Calculated properties

With r2SCAN meta-GGA, we obtain for orthorhombic lanthanum indate in Pnma (300 K) a median MFP of heat-carrying phonons of 39 nm, a κ-weighted median phonon speed of 2.6 km s⁻¹ and a thermal-conductivity-weighted median phonon lifetime of 12 ps. Calculations on tetragonal Sr<sub>3</sub>Ag<sub>2</sub>Fe<sub>2</sub>O<sub>5</sub>S<sub>2</sub> in I4/mmm with r2SCAN shifted to the HSE06 gap yield a calculated onset–gap separation (E<sub>onset</sub> − E<sub>gap</sub>) of 0.04 eV, a direct absorption onset at α = 10 μm⁻¹ of 2.74 eV, a linear absorption coefficient (direct transitions, 589 nm) of 0.00 per μm and an ideal PCE at 0.5 μm absorber thickness (direct transitions only) of 11.3 %. Calculations on monoclinic Y<sub>3</sub>Zr<sub>2</sub>TaN<sub>6</sub> in C2/m with r2SCAN meta-GGA yield a calculated band gap in the presence of spin-orbit coupling of 0.00 eV. With r2SCAN meta-GGA, we obtain for trigonal CaLi<sub>2</sub>As<sub>2</sub> in P-3m1 a density of states within about 0.2 eV of the Fermi energy of 0.582 states/eV per atom, a direction-averaged ω<sub>p</sub> of 4.272 eV, a free-carrier plasma energy in the ab plane of 5.167 eV, a c-axis Drude plasma frequency of 1.166 eV, a ρ × λ (directional average) of 14.66 10⁻¹⁶ Ω m² and a basal-plane resistivity scaling figure of merit (ρ<sub>0λ</sub>) of 10.08 10⁻¹⁶ Ω m².